According to DFT-r2SCAN, Pd9AgSb2 (P4/mmm, #123) has an interband ε2 (3 eV) of 11 and an interband ε2 (5 eV) of 5.9.
At the r2SCAN+rVV10 level, TiAl(110) [P4/mmm] grown on As2Te3(100) [C2/m] (remark: this method failed a lab check: work of separation) shows a work of separation of 2.04 J/m².
According to DFT-r2SCAN, SrMn3P2 (C2/m, #12) has a log moment slope with log volume of 0.64 and a hydrostatic bulk modulus of 35.8 GPa.
According to DFT-HSE06, RbCoInF6 (C2/c, #15) has a theoretical least direct gap of 3.62 eV.
According to r2SCAN+D3(BJ), the neutral Ti vacancy (V_Ti) in Ti2MoCu (Fm-3m, #225) (simulation box of 32 atoms) has a density of states within about 0.4 eV of the Fermi level of 0.738 states/eV per atom.
According to DFT-r2SCAN, Y5Pd2Ga4 (Pbam, #55) has a mean Bader charge (Y) of 1.56 e, a mean Bader charge (Pd) of -1.51 e and a mean Bader charge (Ga) of -1.19 e.
According to DFT-PBEsol, LaPdAs (P63/mmc, #194) has a volume of 21.7 Å³/atom.
According to r2SCAN+U, Tl2ZnPu3O12 (P-1, #2) has a magnetisation of 0.075 T.
According to r2SCAN+U, Ba2TaWO6 (Fm-3m, #225) has a quadrupole coupling size (Ta) of 15.6 MHz, a highest NQR line (Ta) of 3.34 MHz, a field gradient Vzz (W) of -0.43 ×10²¹ V/m², a field gradient's asymmetry (W) of 0.00, a field gradient Vzz (O) of 3.53 ×10²¹ V/m² and a field gradient's asymmetry (O) of 0.09.
According to r2SCAN+rVV10, GaAlTe3 (Cc, #9) has an energy above hull of 2 meV/atom, a cohesive energy of 3.31 eV/atom, a density of 5.07 g/cm³ and a formation energy with spin-orbit coupling of -0.444 eV/atom.
At the r2SCAN with HSE06's shift level, glassy N33Si67 (density 2.591 g/cm³) (remark: a learned potential made the glass; this method failed a lab check: refractive index) shows a refractive index at 633 nm of 3.353.
According to r2SCAN+rVV10, Tm(0001) [P63/mmc] grown on Y2O3(110) [Ia-3] (remark: this method failed a lab check: work of separation) has a work of separation of 1.91 J/m².